Computed values

compound & symmetry & system & theory & remark & result \\
\hline
La$_{2}$Cr$_{2}$C$_{3}$ & C2/m, No. 12 & neutral hydrogen interstitial defect (H$_\text{i}$), 28-atom supercell & r2SCAN meta-GGA & - & largest displacement of a host atom 0.093 Å \\
Mg$_{2}$Ni$_{3}$Al & R-3m, No. 166 & - & r2SCAN meta-GGA & - & 3d-projected local density of states at the Fermi level per eV per nickel atom 0.39; 3p-projected local density of states at the Fermi level per eV per aluminum atom 0.24 \\
RbRaNbS$_{4}$ & P2$_{1}$/m, No. 11 & - & r2SCAN+rVV10 & - & electron band mass 1.50 m_0 \\
NaAsSe$_{2}$ & R-3m, No. 166 & - & PET-OMat-S (machine-learned potential) & - & lowest zone-center optical phonon frequency (negative if imaginary) 61.62 1/cm \\
Ga$_{2}$GeTe & I-42d, No. 122 & nitrogen substituting for tellurium (NTe), growth conditions most conducive to defect formation & r2SCAN+rVV10 with HSE06 band edges & - & charge-state 0 formation energy (E$_{F}$ at the VB maximum) 2.58 eV; charge-state -1 formation energy (E$_{F}$ at the VB maximum) 2.60 eV \\
BaSrCuGa & R3m, No. 160 & - & r2SCAN+rVV10 & - & DOS at the Fermi level 0.78 per eV per atom \\
PrSiP3 & Pna21 & (110) surface, ending in Pr over P, Pr, SiP, SiP2, P, Si, 4 P, P and PrP2, from the bulk band edges & HSE06 hybrid DFT & 4f levels left out & conduction band minimum below the vacuum level 3.7 eV \\
La$_{3}$PdSi$_{2}$ & Pnma, No. 62 & - & r2SCAN meta-GGA & - & formation energy -0.8 eV/atom \\
CuIn$_{4}$ & P4/mmm, No. 123 & - & r2SCAN meta-GGA & - & hyperbolic spectral bandwidth Δ(ħω) 0.00 eV; average interband ε₂ between 800 and 2500 nm 50 \\
MgRh$_{2}$Ir & Cmmm, No. 65 & - & r2SCAN meta-GGA & - & C$_{11}$ 381 GPa; C$_{12}$ 203 GPa; C$_{13}$ 83.6 GPa; C$_{22}$ 321 GPa; C$_{23}$ 162 GPa; C$_{33}$ 449 GPa \\
ordered Sr$_{0.75}$Ca$_{0.25}$VO$_{3}$ & P2/m, No. 10 & - & r2SCAN+U & - & effective mass of holes at an angle of 19° to [101] 2.9 m_0; effective mass of holes at an angle of 18° to [10−1] 7.3 m_0; hole effective mass along b 8.0 m_0 \\
NaAc2WO6 & R-3 & - & r2SCAN+U & - & 300 K effective density of valence-band states N$_{V}$ 1.1e+21 cm^-3; splitting between the top valence band and the next same-spin band 2.32 eV; E$_{VBM}$ − E$_{VBM}$(opposite spin) 2.35 eV \\